Within HSE06, B on Si's site next to interstitial F in alpha-quartz SiO2 in P3221 (remark: B_Si–F_i(0) can rearrange into a lower defect; B_Si–F_i can rearrange into a lower defect; shallow levels aren't counted) is found to have a highest thermodynamically stable charge state of 0 e.

Within r2SCAN+rVV10 and r2SCAN, Rb2AgTaS4 in Fddd is found to have a Fröhlich α (holes) of 4.11, a stabilisation energy of the hole polaron of 73 meV, a m* (hole polaron) of 4.8 m_0 and a mean LO phonon frequency ω_LO of 17 meV.

P-3m1 Ti2O(0001) on F-43m AlSb(111)A, fit 2 was studied in r2SCAN+rVV10 with HSE06 band edges (remark: this method failed a lab check: a barrier's change between two metals on one substrate), where its n-type Schottky barrier height equals 0.698 eV and its p-type Schottky barrier height equals 0.857 eV.

Within mTASK, tetragonal CoNi2PtSi4 in I4mm ((001) biaxial strain, ε = +2.4%) is found to have a density of states N(E) averaged over approximately E_F ± 0.2 eV of 0.252 states/eV per atom.

Within r2SCAN, Bi2Ir2O7 in Fd-3m (-1.6% uniaxial strain along [111]) is found to have a density of states N(E) averaged over approximately E_F ± 0.4 eV of 0.331 states/eV per atom, a strain energy of 2.457 meV atom⁻¹ and a σ (uniaxial, tension positive) of -3.811 GPa.

tetragonal F8GaPaTl2 in I-4m2 was studied in r2SCAN, where its convex hull distance ΔE_hull equals 109 meV atom⁻¹, its cohesion energy equals 4.66 eV atom⁻¹, its crystal density equals 6.41 g/cm³ and its ΔE_f with SOC equals -2.932 eV atom⁻¹.

Within r2SCAN+rVV10, an orthorhombic ScGe2 (010)/α-W (110) stack is found to have an interface separation energy of 4.63 J m⁻², a smallest cross-interface atomic separation of 2.64 Å and a Φ(ScGe2) − Φ(W) of 0.08 eV.

Within HSE06, a H_{i} center in β-YDS in C2/m is found to have an ε(+/-) − E_v of 4.32 eV and an E_c − ε(+/-) of 2.28 eV.

tetragonal Ga2PtSrZn in I-4m2 was studied in r2SCAN, where its computed electronic band gap E_g with SOC included equals 0.00 eV.

hexagonal CsO4RbSc2 in P-6m2 was studied in PBEsol, where its θ_D^el equals 449.5 K.

tetragonal MoZr3 in P4/mmm was studied in r2SCAN, where its volume-normalized absorption cross section of a small nanosphere in water (400–700 nm) equals 14 μm²/μm³ and its volume-normalized absorption cross section of a small nanosphere in water (700–1350 nm) equals 5.0 μm²/μm³.

A F_{O} center in monoclinic Mo4O15Y2 in P2_1/c (on the 4e position, fractional coordinates 0.28, 0.65, 0.08) was studied in HSE06, where its ε(+/0) − E_v equals 3.86 eV and its E_c − ε(+/0) equals 0.94 eV.